Fe2Ir (C2/m, no. 12) was studied in r2SCAN, where its net magnetic moment equals 6.49 μB/formula unit. Ca2H2Te (P-3m1) was studied in r2SCAN, where its net magnetic moment equals 0.00 μB/formula unit. Within r2SCAN+rVV10, Ta2TeSe2 (P2_1/m, no. 11) is found to have a net magnetic moment of 0.00 μB/formula unit. Within r2SCAN, SrLa5Mg4 (P4/mmm) is found to have a net magnetic moment of 0.00 μB/formula unit.